Q: What does DFT-HSE06 give for Zn2SeS3 in P21?
A: The theoretical Eg^dir is 2.57 eV.

Q: What does DFT-r2SCAN give for Al1 Sb1 Sr1 Te4 in No. 62?
A: The theoretical Eg^dir is 1.40 eV.